Simulation summary

monoclinic Rb₂CeCu₃Te₅ (#12) was studied in r2SCAN+rVV10, where its Ce-5d N(EF) per eV per Ce atom equals 0.075, its Ce-4f N(EF) per eV per Ce atom equals 1.92, its Cu-3d N(EF) per eV per Cu atom equals 0.021, its Te-5s N(EF) per eV per Te atom equals 0.011 and its Te-5p N(EF) per eV per Te atom equals 0.29. Ca2MgAgN (P4/mmm) was studied in DFT-r2SCAN, where its Ca-3d N(EF) per eV per Ca atom equals 0.43, its Ag-4d N(EF) per eV per Ag atom equals 0.017 and its N-2p N(EF) per eV per N atom equals 0.17.